formula	symmetry	theory	result	expt.
Sr₂Sn₃	P4/mbm, No. 127	DFT (r2SCAN)	lightness in the CIE L*a*b* color space 79; CIELAB a* (+ red, − green) -2; colour coordinate b* 12; C* value in CIELAB color space 12	-
Cs₂NaCrF₆	R-3m, No. 166	r2SCAN+U	valence band edge splitting ΔEv between spin channels 2.24 eV; energy of the other spin channel's band edge above the conduction band minimum 0.86 eV	-
SrSF	Cmce, No. 64	DFT (r2SCAN)	Sr-site Vzz -1.40 ×10²¹ V/m²; Sr quadrupolar asymmetry parameter ηQ 0.57; magnitude of the Sr quadrupole coupling constant 10.3 MHz; maximum strontium nuclear quadrupole resonance (NQR) frequency 1.68 MHz; S-site Vzz 26.7 ×10²¹ V/m²; S quadrupolar asymmetry parameter ηQ 0.00	-
Ca₃AlSb₃	Pnma, No. 62	hybrid DFT (HSE06)	computed E_gap 0.76 eV	band gap = 0.65 eV